Simulation summary

Crystal & Space group & Theory & Remark & Total spin moment per formula unit [μB] \\
\hline
Rb6Pd2Pt & P-3m1 & DFT (PBE) & - & 0.00 \\
VSn4S9Se & P3m1 & DFT (PBE) & another spin order may be lower & 1.03 \\
Cr$_2$V$_3$B$_6$ & Cmmm, #65 & DFT (r2SCAN) & - & 0.00 \\
ZnIrRh$_3$ & C2/m, #12 & DFT (r2SCAN) & - & 0.12 \\
Cu$_4$La$_2$Ca$_2$O$_9$ & C2/m, #12 & r2SCAN+rVV10 & - & 0.00 \\
Fe6O5F7 & C2 & r2SCAN+U & - & 1.00 \\
GaNi$_2$Sc & Fm$\bar{3}$m, #225 & DFT (r2SCAN) & - & 0.00 \\
Cr$_4$Cs$_3$O$_{12}$ & R3, #146 & r2SCAN+rVV10 & - & 0.00 \\
Nb$_2$Te$_3$S & P3m1, #156 & r2SCAN+rVV10 & - & 1.6 \\
Cr$_3$Sc$_3$S$_7$ & R3, #146 & DFT (r2SCAN) & - & 11.69 \\
Ga$_3$Rh$_4$Fe$_2$Ti$_2$Li & P$\bar{3}$m1, #164 & DFT (PBEsol) & - & 0.00 \\
AlMn$_3$Er$_2$ & R$\bar{3}$m, #166 & DFT (r2SCAN) & 4f moments left out & 0.00 \\
ZrCaGeO$_5$ & P$\bar{1}$, #2 & HSEsol & - & 0.00 \\
UB & Cmcm, #63 & DFT (r2SCAN) & - & 0.00 \\
UAs$_2$ & Pnma, #62 & DFT (r2SCAN) & - & 2.0 \\
Fe2In & P-3m1 & WC & another spin order may be lower & 4.77 \\